ThCu4Au [F-43m] by r²SCAN → electron occupation of the 6d subshell per thorium atom 3.4, normalized first moment of the occupied Th 6d projected density of states about E_F -3.24 eV, electron occupation of the 5f subshell per thorium atom 0.6, normalized first moment of the occupied Th 5f projected density of states about E_F -2.41 eV, electron occupation of the 3d subshell per copper atom 9.7, normalized first moment of the occupied Cu 3d projected density of states about E_F -3.22 eV
CaLa3Zn4 [P4/mmm] by r²SCAN → electron occupation of the 5d subshell per lanthanum atom 2.8, normalized first moment of the occupied La 5d projected density of states about E_F -1.62 eV, electron occupation of the 4f subshell per lanthanum atom 0.2, normalized first moment of the occupied La 4f projected density of states about E_F -0.91 eV, electron occupation of the 3d subshell per zinc atom 10, normalized first moment of the occupied Zn 3d projected density of states about E_F -7.22 eV
C7H5N3O [P21/c] by r²SCAN+rVV10 → electron occupation of the 2p subshell per nitrogen atom 3.3, band center ε_2p − E_VBM of occupied N states -3.80 eV
Ca6In5Bi [Cmmm] by r²SCAN → electron occupation of the 6p subshell per bismuth atom 4.4, normalized first moment of the occupied Bi 6p projected density of states about E_F -2.42 eV
Sr2Au4Ga3Ge [P-4m2] by r²SCAN → electron occupation of the 4s subshell per germanium atom 1.6, normalized first moment of the occupied Ge 4s projected density of states about E_F -8.48 eV, electron occupation of the 4p subshell per germanium atom 3.1, normalized first moment of the occupied Ge 4p projected density of states about E_F -3.23 eV
Zr3Pt2Ga4 [C2/m] by r²SCAN → electron occupation of the 4p subshell per gallium atom 2.3, normalized first moment of the occupied Ga 4p projected density of states about E_F -3.53 eV
AgAu3Zn5 [P63/mcm] by r²SCAN → electron occupation of the 4d subshell per silver atom 9.9, normalized first moment of the occupied Ag 4d projected density of states about E_F -5.34 eV, electron occupation of the 5d subshell per gold atom 9.8, normalized first moment of the occupied Au 5d projected density of states about E_F -5.21 eV, electron occupation of the 3d subshell per zinc atom 10, normalized first moment of the occupied Zn 3d projected density of states about E_F -7.86 eV
Ni9AlSi2 [P4/mmm] by r²SCAN → electron occupation of the 3d subshell per nickel atom 8.9, normalized first moment of the occupied Ni 3d projected density of states about E_F -2.15 eV, electron occupation of the 3p subshell per aluminum atom 2.4, normalized first moment of the occupied Al 3p projected density of states about E_F -4.38 eV, electron occupation of the 3p subshell per silicon atom 3.0, normalized first moment of the occupied Si 3p projected density of states about E_F -5.10 eV
PdAg2Zn3 [P4/mmm] by r²SCAN → electron occupation of the 4d subshell per palladium atom 9.6, normalized first moment of the occupied Pd 4d projected density of states about E_F -3.30 eV, electron occupation of the 4d subshell per silver atom 9.9, normalized first moment of the occupied Ag 4d projected density of states about E_F -5.42 eV, electron occupation of the 3d subshell per zinc atom 10, normalized first moment of the occupied Zn 3d projected density of states about E_F -7.71 eV
Ba4Si2Te5Se3 [P1] by r²SCAN+rVV10 → electron occupation of the 5p subshell per barium atom 6.0, band center ε_5p − E_VBM of occupied Ba states -13.00 eV, electron occupation of the 3p subshell per silicon atom 2.5, electron occupation of the 5s subshell per tellurium atom 1.8, band center ε_5s − E_VBM of occupied Te states -10.29 eV, electron occupation of the 5p subshell per tellurium atom 4.9
AcPSe [I4mm] by r²SCAN+rVV10 → electron occupation of the 6d subshell per actinium atom 1.9, electron occupation of the 5f subshell per actinium atom 0.4, band center ε_5f − E_VBM of occupied Ac states -2.63 eV, electron occupation of the 3p subshell per phosphorus atom 3.5, electron occupation of the 4p subshell per selenium atom 4.5, band center ε_4p − E_VBM of occupied Se states -2.55 eV
Sc3Au2Sn [Cmmm] by r²SCAN → electron occupation of the 3d subshell per scandium atom 1.9, normalized first moment of the occupied Sc 3d projected density of states about E_F -2.33 eV, electron occupation of the 5d subshell per gold atom 9.6, normalized first moment of the occupied Au 5d projected density of states about E_F -5.18 eV, electron occupation of the 5s subshell per tin atom 1.5, normalized first moment of the occupied Sn 5s projected density of states about E_F -8.06 eV
PdAu2Sn2Sb2 [C2/m] by r²SCAN → electron occupation of the 4d subshell per palladium atom 9.3, normalized first moment of the occupied Pd 4d projected density of states about E_F -3.71 eV, electron occupation of the 5d subshell per gold atom 9.6, normalized first moment of the occupied Au 5d projected density of states about E_F -5.25 eV, electron occupation of the 5s subshell per tin atom 1.7, normalized first moment of the occupied Sn 5s projected density of states about E_F -7.14 eV
Li3VCl6 [C2] by r²SCAN+U → electron occupation of the 3d subshell per vanadium atom 3.4, band center ε_3d − E_VBM of occupied V states -1.87 eV, electron occupation of the 3p subshell per chlorine atom 5.6, band center ε_3p − E_VBM of occupied Cl states -2.37 eV
YZr11 [P6/mmm] by r²SCAN → electron occupation of the 4d subshell per yttrium atom 2.1, normalized first moment of the occupied Y 4d projected density of states about E_F -1.17 eV, electron occupation of the 4d subshell per zirconium atom 3.1, normalized first moment of the occupied Zr 4d projected density of states about E_F -1.41 eV
Tl3NdDy2Te6 [C2/m] by r²SCAN+rVV10 → electron occupation of the 6s subshell per thallium atom 1.9, band center ε_6s − E_VBM of occupied Tl states -5.41 eV, electron occupation of the 6p subshell per thallium atom 1.0, electron occupation of the 5d subshell per neodymium atom 1.9, electron occupation of the 5d subshell per dysprosium atom 1.9, electron occupation of the 5s subshell per tellurium atom 1.7
NbFeRh6 [P4/mmm] by r²SCAN → electron occupation of the 4d subshell per niobium atom 4.0, normalized first moment of the occupied Nb 4d projected density of states about E_F -3.19 eV, electron occupation of the 3d subshell per iron atom 6.4, normalized first moment of the occupied Fe 3d projected density of states about E_F -3.73 eV, electron occupation of the 4d subshell per rhodium atom 8.2, normalized first moment of the occupied Rh 4d projected density of states about E_F -2.89 eV
Y2Ni3GaGe4 [P-4m2] by r²SCAN → electron occupation of the 4p subshell per gallium atom 2.3, normalized first moment of the occupied Ga 4p projected density of states about E_F -4.85 eV, electron occupation of the 4s subshell per germanium atom 1.3, normalized first moment of the occupied Ge 4s projected density of states about E_F -9.41 eV, electron occupation of the 4p subshell per germanium atom 3.0, normalized first moment of the occupied Ge 4p projected density of states about E_F -3.85 eV
C6H9ClN2 [P-1] by r²SCAN+rVV10 → electron occupation of the 3p subshell per chlorine atom 5.1, band center ε_3p − E_VBM of occupied Cl states -2.66 eV
Zr4NiAu [P4/mcc] by r²SCAN → electron occupation of the 4d subshell per zirconium atom 3.1, normalized first moment of the occupied Zr 4d projected density of states about E_F -1.45 eV, electron occupation of the 3d subshell per nickel atom 8.8, normalized first moment of the occupied Ni 3d projected density of states about E_F -2.47 eV, electron occupation of the 5d subshell per gold atom 9.5, normalized first moment of the occupied Au 5d projected density of states about E_F -5.75 eV
MnNi5Sb [P4/mmm] by r²SCAN → electron occupation of the 3d subshell per manganese atom 5.7, normalized first moment of the occupied Mn 3d projected density of states about E_F -2.69 eV, electron occupation of the 3d subshell per nickel atom 8.9, normalized first moment of the occupied Ni 3d projected density of states about E_F -1.99 eV, electron occupation of the 5s subshell per antimony atom 1.7, normalized first moment of the occupied Sb 5s projected density of states about E_F -10.25 eV
KCrP2S7 [C2] by r²SCAN → electron occupation of the 3p subshell per potassium atom 6.0, band center ε_3p − E_VBM of occupied K states -13.25 eV, electron occupation of the 3d subshell per chromium atom 4.7, band center ε_3d − E_VBM of occupied Cr states -1.77 eV, electron occupation of the 3p subshell per phosphorus atom 2.8, electron occupation of the 3p subshell per sulfur atom 4.6
Tl3Pu2ZrS6 [C2/m] by r²SCAN+rVV10 → electron occupation of the 6s subshell per thallium atom 1.8, normalized first moment of the occupied Tl 6s projected density of states about E_F -5.87 eV, electron occupation of the 6p subshell per thallium atom 0.9, electron occupation of the 6d subshell per plutonium atom 2.0, electron occupation of the 5f subshell per plutonium atom 5.5, normalized first moment of the occupied Pu 5f projected density of states about E_F -0.94 eV
Y2Pt2In [P4/mbm] by r²SCAN → electron occupation of the 5p subshell per indium atom 2.3, normalized first moment of the occupied In 5p projected density of states about E_F -2.48 eV